Computed values

1. wurtzite-stannite copper cadmium germanium selenide: hybrid DFT (HSE06) unit cell volume (Z = 2) 374.9 Å³
2. CuInSSe (I212121, #24): MACE-MPA-0 (machine-learned potential) conventional cell volume 377.6 Å³, number of formula units Z 4, volume per atom 23.60 Å³